DFT results

We ran hybrid DFT (HSE06) on SnPb5S3Se3 (space group Cm, no. 8) and found that its theoretical band gap is 0.69 eV.

We ran DFT (r2SCAN) on Sb3Te2 (space group P-3m1, no. 164) and found that its bulk modulus B is 26 GPa.

We ran r2SCAN+rVV10 on Rb2PtCl4 (space group P4/mmm) and found that its energy separation ΔE to the next valence band is 0.00 eV.

When PrCo2Ge2 (space group I4/mmm, no. 139) is calculated with DFT (r2SCAN), the unscreened free-electron (Drude) plasma energy is 3.41 eV, the solar absorptance αs (opaque) is 50 %, the VLT (10 nm film) is 31 % and the average interband contribution to Im(ε) in the 800–2500 nm range is 23.

When KZnAsSe3 (space group P21/m) is calculated with r2SCAN+rVV10, the formation energy relative to the convex hull is 43 meV atom⁻¹, the crystal binding energy relative to isolated atoms is 3.00 eV per atom and the theoretical density is 4.35 g cm⁻³.

When Rb2Au3Sn2 (space group P21/c, no. 14) is calculated with DFT (r2SCAN), the Au 5d partial density of states at the Fermi level per eV per Au atom is 0.065, the Sn 5s partial density of states at the Fermi level per eV per Sn atom is 0.021 and the Sn 5p partial density of states at the Fermi level per eV per Sn atom is 0.75.

When a silicon dopant on a gallium site in α-GaF3 is calculated with r2SCAN with HSE06 band edges (remark: further charges may be stable), the PL FWHM (300 K, hole capture, initial charge 0) is 0.92 eV.

We ran DFT (r2SCAN) on Hf2NiCu3Ga2 (space group P3m1, no. 156) and found that its average volume per atom is 14.7 A^3/atom.

We ran DFT (r2SCAN) on the (100) MnCo4 surface (space group I4/m, no. 87) (8.2 Å slab) and found that its near-Fermi-level density of states (DOS, window half-width ≈ 0.2 eV) is 0.710 states/eV per atom, its spin polarization around the Fermi energy is -61.57 % and its largest atomic spin magnetic moment is 3.943 Bohr magnetons.

We ran hybrid DFT (HSE06) on Na2MgRh2O6 (space group C2/m, no. 12) and found that its theoretical band gap is 0.92 eV.

When Mn4IrGa (space group P21/m, no. 11) is calculated with DFT (r2SCAN), the average volume per atom is 14.0 A^3/atom.

We ran r2SCAN+rVV10 and r2SCAN on Ga2Te2Se (space group Cc, no. 9) (remark: signs depend on the cell's orientation) and found that its piezoelectric constant d11 is 2.0 pC/N, its piezoelectric constant d12 is 0.7 pC/N, its piezoelectric constant d13 is -0.2 pC/N, its piezoelectric constant d15 is 3.3 pC/N, its piezoelectric constant d24 is 4.1 pC/N and its piezoelectric constant d26 is -0.4 pC/N.

We ran DFT (r2SCAN) on Sr2RuPdN (space group P4/mmm, no. 123) and found that its imaginary part of the dielectric constant due to interband transitions at 0.5 eV is 36, its imaginary part of the dielectric constant due to interband transitions at 0.75 eV is 41, its imaginary part of the dielectric constant due to interband transitions at 1 eV is 26, its imaginary part of the dielectric constant due to interband transitions at 1.25 eV is 18, its imaginary part of the dielectric constant due to interband transitions at 1.5 eV is 11 and its imaginary part of the dielectric constant due to interband transitions at 2 eV is 7.7.

When ThPt2B2C (space group I4/mmm, no. 139) is calculated with DFT (r2SCAN), the second-order elastic constant C11 is 338 GPa, the second-order elastic constant C12 is 210 GPa, the second-order elastic constant C13 is 145 GPa, the second-order elastic constant C33 is 396 GPa, the second-order elastic constant C44 is 86.6 GPa and the second-order elastic constant C66 is 170 GPa.

We ran r2SCAN+rVV10 on KLi3Th2Se6 (space group C2/m, no. 12) and found that its Li–Se nearest-neighbor distance is 2.65 Å, its Th–Se nearest-neighbor distance is 2.76 Å and its K–Se nearest-neighbor distance is 3.20 Å.

When Cs2PbMgI6 (space group Fm-3m, no. 225) is calculated with hybrid DFT (HSE06), the theoretical band gap is 2.80 eV.

We ran DFT (r2SCAN) on Mn5OsIrGa (space group Pmm2) and found that its net spin moment is 0.47 μ_B/atom.

When a random substitutional alloy of Fe0.75Bi1.25S3 (space group Pnma, no. 62) is calculated with hybrid DFT (HSE06) (remark: The cell didn't keep the structure that is given, since its atoms moved up to 1.2 Å from their sites and it was strained by 20%, so its values are those of a distorted form), the theoretical band gap is 1.36 eV.

When Ta0.54Nb0.36Si0.1O2.45 glass is calculated with r2SCAN+rVV10 (remark: a learned potential made the glass), the average Nb Born effective charge Z* is 6.17 e, the average O Born effective charge Z* is -2.44 e, the average Si Born effective charge Z* is 4.00 e and the average Ta Born effective charge Z* is 6.20 e.

We ran DFT (r2SCAN) on LaRhIr (space group Imma, no. 74) and found that its density of electronic states at εF is 0.41 per eV per atom.

When gillespite-type BaCrSi4O10 is calculated with r2SCAN+U, the per-atom electron population of the occupied Ba(5p) states is 5.9, the Ba 5p-band center vs. VBM (occupied states) is -11.95 eV, the per-atom electron population of the occupied Cr(3d) states is 4.4, the Cr 3d-band center vs. VBM (occupied states) is -0.83 eV, the per-atom electron population of the occupied Si(3p) states is 0.9 and the Si 3p-band center vs. VBM (occupied states) is -6.76 eV.

When MgRh4Zn8 (space group I4/mmm) is calculated with DFT (r2SCAN), the imaginary part of the dielectric constant due to interband transitions at 0.5 eV is 19, the imaginary part of the dielectric constant due to interband transitions at 0.75 eV is 17, the imaginary part of the dielectric constant due to interband transitions at 1 eV is 14, the imaginary part of the dielectric constant due to interband transitions at 1.25 eV is 11, the imaginary part of the dielectric constant due to interband transitions at 1.5 eV is 10 and the imaginary part of the dielectric constant due to interband transitions at 2 eV is 8.0.

We ran r2SCAN with HSE06 band edges on O on F's site in SmOF (space group R-3m) and found that its number of unpaired electrons per defect of charge 0 is 1 and its number of unpaired electrons per defect of charge -1 is 0.00.

We ran r2SCAN+rVV10 on SrAg2GeTe4 (space group I222) and found that its lightness (L*) is 68, its CIE 1976 a* coordinate is -6, its b* is 4 and its chroma C* is 7.

We ran r2SCAN + spin-orbit coupling on positive charge carriers (holes) in Sr5(AsO4)3F (space group P63/m, no. 176) (remark: The holes are so heavy that they may hop rather than move in bands, which the calculation assumes) and found that its thermoelectric power at 600 K and a carrier density of 1e+18 cm⁻³ is 814 uV/K, its thermoelectric power at 600 K and a carrier density of 1e+19 cm⁻³ is 616 uV/K, its thermoelectric power at 600 K and a carrier density of 1e+20 cm⁻³ is 418 uV/K and its thermoelectric power at 600 K and a carrier density of 1e+21 cm⁻³ is 222 uV/K.

We ran HSE06 + spin-orbit coupling on free carriers (electrons) in Zr3Ni4Bi2Sb2 (space group I-42m, no. 121) and found that its thermoelectric power at 600 K and a carrier density of 1e+18 cm⁻³ is -517 uV/K, its thermoelectric power at 600 K and a carrier density of 1e+19 cm⁻³ is -420 uV/K, its thermoelectric power at 600 K and a carrier density of 1e+20 cm⁻³ is -234 uV/K and its thermoelectric power at 600 K and a carrier density of 1e+21 cm⁻³ is -93 uV/K.

When Heusler Co2NbAl (space group Fm-3m) is calculated with DFT (r2SCAN), the density of electronic states at εF is 0.20 per eV per atom.

We ran DFT (r2SCAN) on LaYCo10 (space group Pmmm, no. 47) and found that its La 5d partial density of states at the Fermi level per eV per La atom is 0.35, its La 4f partial density of states at the Fermi level per eV per La atom is 0.054, its Y 4d partial density of states at the Fermi level per eV per Y atom is 0.45 and its Co 3d partial density of states at the Fermi level per eV per Co atom is 0.62.

When Ca4GaBi (space group C2/c, no. 15) is calculated with DFT (r2SCAN), the formation energy is -0.62 eV per atom.

When the (11-1) K4Ti3S14 surface (space group C2/c, no. 15) (K-terminated, with S beneath, from the bulk band edges) is calculated with DFT (r2SCAN), the VBM depth below vacuum is 4.51 eV.

When Rb3Ag2NpBr9 (space group P-3m1, no. 164) is calculated with r2SCAN+U, the modulus of the Np atomic spin moment with SO coupling is 2.91 Bohr magnetons.

When CuHg2GaSe4 (space group I-4, no. 82) is calculated with r2SCAN+rVV10, the net spin moment is 0.00 μ_B/atom.